{"formula": "Ti₈MnSi₂", "sg": "Immm", "xc": "r2SCAN", "unit cell volume (22 atoms) [Å³]": 341.7, "volume per atom [Å³]": 15.53}
{"formula": "Na₂TaNbO₆", "sg": "R3", "xc": "r2SCAN", "conventional cell volume (hexagonal axes) [Å³]": 384.3, "number of formula units Z": 3}
{"formula": "wulfenite (PbMoO₄)", "xc": "r²SCAN+rVV10", "unit cell volume (Z = 4) [Å³]": 352.5}
{"formula": "K₂AcBiTe₄", "sg": "P2/m", "xc": "r2SCAN", "volume of the unit cell [Å³]": 317.1, "number of atoms in the cell": 8, "volume per atom [Å³]": 39.64}
{"formula": "NbPtTe4", "sg": "P2/m", "xc": "r²SCAN+D3(BJ)", "cell volume [Å³]": 162.2, "number of formula units Z": 1, "volume per atom [Å³]": 27.04}
{"formula": "InAl₃PAs₃", "sg": "P3m1", "xc": "r2SCAN", "cell volume [Å³]": 188.5, "number of formula units Z": 1}
{"formula": "TlAsSe2", "sg": "P21/c", "xc": "r²SCAN+D4", "cell volume (Z = 16) [Å³]": 1822}
{"formula": "Cd₂STe", "sg": "P-4m2", "xc": "PET-OMAD-S+D3(BJ) (machine-learned potential)", "unit cell volume [Å³]": 112.9, "number of formula units Z": 1}
{"formula": "Pt₁₀AlGaAs₂", "sg": "I4/mmm", "xc": "BEEF-vdW", "cell volume [Å³]": 457.2, "number of formula units Z": 2}
{"formula": "Ba₂Rh₉Cd₂Zn₆", "sg": "R-3m", "xc": "r2SCAN", "unit-cell volume (hexagonal axes) [Å³]": 978.7, "number of formula units Z": 3}
{"formula": "Na₂ZrTeS₂", "sg": "C2/m", "xc": "r2SCAN", "unit cell volume [Å³]": 591.8, "number of formula units Z": 4, "volume per atom [Å³]": 24.66}
{"formula": "MoNi", "sg": "P4/mmm", "xc": "PBEsol", "cell volume (Z = 1) [Å³]": 25.50}
{"formula": "PbSn₂HgTe₄", "sg": "P2/m", "xc": "vdW-DF3-opt1", "unit cell volume [Å³]": 247.9, "number of atoms in the cell": 8}
{"formula": "TcAlSi", "sg": "P4/nmm", "xc": "r²SCAN+rVV10", "cell volume (Z = 2) [Å³]": 79.92}
{"formula": "CdSiAs2", "sg": "R3m", "xc": "MACE-MPA-0 (machine-learned potential)", "cell volume V (hexagonal axes) [Å³]": 314.7, "number of atoms in the cell": 12, "volume per atom [Å³]": 26.23}
{"formula": "tetragonal SrCrO3", "sg": "P4/mmm", "xc": "r²SCAN+U", "unit-cell volume [Å³]": 55.65, "number of formula units Z": 1}
{"formula": "HfZrTaTe₆", "sg": "Cm", "xc": "rVV10", "unit cell volume (18 atoms) [Å³]": 555.6}
{"formula": "SrCaZr2O6", "sg": "P4/mmm", "xc": "rigid-ion Morse (force field)", "unit cell volume (10 atoms) [Å³]": 142.0}
{"formula": "Cd₃PAs", "sg": "Cmme", "xc": "PET-OMat-S (machine-learned potential)", "unit cell volume [Å³]": 518.1, "number of atoms in the cell": 20}
{"formula": "Ta₄Ni", "sg": "Fmmm", "xc": "PBEsol", "conventional cell volume [Å³]": 324.7, "number of atoms in the cell": 20}
{"formula": "Ga₂Al₂As₃Sb", "sg": "R3m", "xc": "PET-OMat-S (machine-learned potential)", "unit cell volume (hexagonal axes) [Å³]": 607.3, "number of formula units Z": 3}
{"formula": "ICl3", "sg": "P-1", "xc": "r²SCAN+rVV10", "cell volume V [Å³]": 233.4, "number of formula units Z": 2}
{"formula": "Ag₂PbP₂O₇", "sg": "P-1", "xc": "r2SCAN", "volume of the unit cell (Z = 2) [Å³]": 334.3}
{"formula": "GeCSi₆", "sg": "Cm", "xc": "PBEsol", "conventional cell volume [Å³]": 281.8, "number of formula units Z": 2}